Simulation summary

AgC6F5 (space group Cmcm), Cl on F's site, site 8g at 0.24 0.4 0.25, in the growth that favours it most by r2SCAN+rVV10 with HSE06 band edges (remark: further charges may be stable) → E_form (E_F at midgap) 0.44 eV
Nb2F13 (space group No. 2) by r2SCAN+rVV10 → calculated band gap 1.23 eV
Ba5Ga5Bi (space group P-6m2) by r2SCAN meta-GGA → cell volume per atom 31.4 Å³ per atom
Li2MgSi (space group P-43m), Li on Mg's site, site 3c at 0 0.5 0.5, in the growth that favours it most by r2SCAN with HSE06 band edges → defect formation energy of the 0 charge state for E_F at the valence band edge 0.16 eV, defect formation energy of the -1 charge state for E_F at the valence band edge 0.17 eV
VCr (space group No. 74) by r2SCAN meta-GGA → cell volume per atom 12.2 Å³ per atom
C11H6ClMnO4S (space group P-1) by r2SCAN+rVV10 → electric field gradient V_zz at Mn -3.26 ×10²¹ V/m², EFG asymmetry parameter η at the Mn site 0.24, abs(C_Q) for Mn 26.0 MHz, highest Mn NQR frequency 7.72 MHz, electric field gradient V_zz at S 15.4 ×10²¹ V/m², EFG asymmetry parameter η at the S site 0.86
La2NiRh2 (space group No. 71) by r2SCAN meta-GGA → elastic constant C11 160 GPa, elastic constant C12 86.4 GPa, elastic constant C13 75.9 GPa, elastic constant C22 139 GPa, elastic constant C23 64.3 GPa, elastic constant C33 151 GPa
C2/m NbAs2(20-1) on top of C2/m TaAs2(20-1), coincidence cell 3 by r2SCAN+rVV10 → work of separation W_sep 2.23 J/m^2, shortest film–substrate distance 2.49 Å, contact potential difference (CPD) 0.0286 eV
La3SbS6 (space group No. 36), electron carriers by r2SCAN+SOC → S at carrier concentration 1e+18 cm⁻³ and T = 900 K -699 uV/K, S at carrier concentration 1e+19 cm⁻³ and T = 900 K -502 uV/K
Sr3Zn4Al4 (space group I-43m) by r2SCAN meta-GGA → wavelength of the dip in R(λ) 450 nm, reflectance at the dip 54 %
BaAl4O7 (space group No. 15) by r2SCAN meta-GGA → dimensionless Fröhlich coupling strength for electrons 2.57, conduction-band polaron binding energy 149 meV, polaron mass for electrons 0.73 m₀, average ħω_LO 56 meV
RuWO5 (space group P-1) by r2SCAN+rVV10 → magnetic moment per atom 0.07 Bohr magnetons per atom